Simulation summary

[r2SCAN meta-GGA] Na2Li2MgTl5 (space group P4/mbm): unit cell volume (20 atoms) = 495.4 Å³, volume per atom = 24.77 Å³
[r2SCAN meta-GGA] orthorhombic YFeB2 (space group #62): cell volume V (16 atoms) = 189.1 Å³
[HISS] trigonal Ti2Nb2Cu3 (space group #156): volume of the conventional unit cell (Z = 1) = 104.1 Å³
[EAM (force field)] tetragonal CuCoNi (space group #107): volume of the unit cell (6 atoms) = 67.61 Å³